triclinic ZnGa2Te2Se2 (P1, #1)
functional: r2SCAN and r2SCAN+rVV10
max. polar LO freq.: 259 1/cm

monoclinic BiCoPaO5 (C2/c, #15)
functional: r2SCAN+U
electron band mass: 2.30 m_0

monoclinic Sn2Ge2S3Se (Cm, #8), -2% equibiaxial strain in (001)
functional: GGA-PBEsol
remark: doubtful
largest Ge–ligand distance in the first coordination shell: 3.087 angstrom

zincblende GaAs, interstitial boron diffusion, q=+1
functional: RPA+ on r2SCAN's orbitals
E_m (3D): 0.65 eV

rutile RuO2(100)/A15 Nb3Au(110) interface
functional: r2SCAN+rVV10
interfacial work of separation: 5.47 J/m2
minimum distance across the interface d_min: 2.01 angstrom
junction contact potential: 1.67 eV

rhombohedral TaNbV2O6 (R3, #146)
functional: r2SCAN+U
max. phonon frequency: 681 1/cm
maximum longitudinal phonon frequency at the Gamma point: 681 1/cm
arithmetic mean of the phonon frequencies: 349 1/cm
Debye temperature Θ_D based on the mean phonon frequency ⟨ω⟩: 670 K
largest frequency gap in the phonon band structure: 40 1/cm
zero-point vibrational energy: 65.0 meV/atom

Sc2RuIrGa4 (Amm2)
functional: r²SCAN
Ru-site V_zz: 2.74 ×10²¹ V/m²
magnitude of C_Q(Ru): 30.5 MHz
highest Ru NQR frequency: 8.87 MHz

MoMn5C2 (Cmmm)
functional: r²SCAN
shear modulus G: 91 GPa
E-modulus: 225 GPa

orthorhombic Sr2Mg3 (Fdd2, #43)
functional: r²SCAN
Sr-site V_zz: 1.99 ×10²¹ V/m²
η_Q(Sr): 0.60
magnitude of C_Q(Sr): 14.7 MHz
highest Sr NQR frequency: 2.37 MHz

monoclinic KBaBiPoO6 (P2_1/m, #11)
functional: r²SCAN
calculated E_gap with SO coupling: 0.00 eV

HfZrO4 (P21), Zr vacancy
functional: HSE
(−2/−4) level relative to the valence band maximum: 1.94 eV
(−2/−4) level's depth below the conduction band minimum: 3.80 eV

Fm-3m BaO(100) on Pnma CaTiO3(010)
functional: r2SCAN+rVV10 with HSE06 band edges
hole barrier from BaO into CaTiO3: 0.544 eV
electron barrier from CaTiO3 into BaO: -0.156 eV

PtS2 monolayer contacted by Re(0001)
functional: r2SCAN+rVV10 with HSE06 band edges
remark: this method failed a lab check: a barrier's change between two contacts, against spectra
electron barrier height: 1.249 eV
hole barrier height: 1.401 eV

rhombohedral Cu3VSeS3 (R3m, #160)
functional: r²SCAN
mean net atomic charge of Cu from Bader analysis: 0.50 e
mean net atomic charge of V from Bader analysis: 1.45 e
mean net atomic charge of Se from Bader analysis: -0.62 e
mean net atomic charge of S from Bader analysis: -0.78 e

tetragonal ZnGa2Te4(100)/cubic AlP(100) interface
functional: r2SCAN+rVV10
minimum distance across the interface d_min: 2.27 angstrom
interfacial dipole energy: -0.342 eV

monoclinic CaSiSe3 (P2_1/c, #14)
functional: HSE
calculated smallest valence-to-conduction band separation at the same k-point: 2.96 eV
calculated E_gap with SO coupling: 2.75 eV

tetragonal K5Ni2O4F (I4/mmm, #139)
functional: r2SCAN+U
largest atomic magnetic moment: 1.36 Bohr magnetons
μ_0M: 0.00 T
energy advantage of parallel spin alignment over the best alternative arrangement: -6 meV per magnetic atom

hexagonal InZrAg (P6_3/mmc, #194), fixed MgZrAg cell
functional: WC
density of states within about 0.2 eV of the Fermi energy: 0.752 states/eV per atom

rhombohedral MgPS3F (R-3, #148)
functional: r2SCAN+rVV10
net spin moment: 0.00 μB/atom

CsLiGeSe3 (C2/m)
functional: r2SCAN+rVV10
formation energy: -0.87 eV per atom

hexagonal La5Bi3 (P6_3/mcm, #193), (0001) surface, a half-occupied layer of La termination above La3Bi3
functional: r2SCAN+rVV10
shift of the outer La atoms toward the vacuum, relative to the slab midplane: -0.07 angstrom

tetragonal LaNi9Si2 (I4_1/amd, #141)
functional: r²SCAN
L*: 84
CIELAB a* (+ red, − green): -1
b* value: 5
chroma (C*_ab): 5

ScMgAg (Pnma)
functional: r²SCAN
absorption cross section per unit volume of a small sphere in water from 400 to 700 nm: 30 μm²/μm³
absorption cross section per unit volume of a small sphere in water from 700 to 1350 nm: 4.5 μm²/μm³

BiMgO3 (R3)
functional: r2SCAN + SOC
spin splitting of the valence band: 3 meV
conduction-band spin splitting Δ_c: 0.00 meV
linear spin-splitting coefficient of the conduction band: 0.06 eV Å